Computed values

The (100) surface of Sr3Pt4Si2 (space group C2/m) (ending in half a plane of Sr over Sr and PtSi) was studied in r²SCAN, where its average surface stress (fxx + fyy)/2 (positive in tension) equals 0.5 N/m.
Within PET-OMat-S (machine-learned potential), Mg6TeS5 (space group P31m, #157) is found to have an arithmetic mean of the Voigt and Reuss shear moduli of 17.57 GPa, an isotropic Young's modulus in the Voigt–Reuss–Hill (VRH) scheme of 47.15 GPa, a maximum zone-centre phonon frequency ω_max of the modelled cell of 344.3 cm^-1, an excess enthalpy over a mechanical mixture of P63mc MgTe and P63mc MgS of 16.58 meV/atom, a polycrystalline Poisson's ratio ν (Hill average) of 0.342 and an aggregate compressional wave velocity VP of 5.483 km s⁻¹.
mullite-type LaMn2O5 was studied in r2SCAN+U, where its mh* along c equals 5.7 m0 and its a-axis hole effective mass equals 6.0 m0.
C10H11Br2CuNO5S (space group P-1) was studied in r2SCAN+rVV10, where its saturation magnetisation μ_0M_s equals 0.035 T.
A neutral Bi interstitial in Bi3O4Br (space group P4/mmm) (32-atom cell, from the pure elements) was studied in GGA-PBEsol, where its formation energy E_f equals 5.0 eV.
Within r²SCAN, amorphous Ni60Nb31Mo9 (remark: a learned potential made the glass) is found to have a density ρ of 9.042 g/cm^3, an average CN of 12.137, an average bond distance of 2.660 Å and a formation energy per atom (E_form) of -0.058 eV atom⁻¹.
Fe3Ni4Al (space group I4/mmm, #139) was studied in r²SCAN, where its density ρ equals 7.83 g/cm^3, its energy above the convex hull of competing phases equals 49 meV/atom, its atomisation energy per atom equals 4.73 eV atom⁻¹ and its DOS at EF equals 0.51 per eV per atom.
Within r2SCAN+U, Ba3La2Cr2Ti3O15 (space group Cmmm, #65) (remark: has imaginary modes; without LO-TO splitting) is found to have an ω_max(Γ) of 756 cm^-1.